Calculated properties

Ga₃Zr₄C₆ in P6₃/mmc by DFT (r2SCAN) => magnetic moment per formula unit 0.00 μB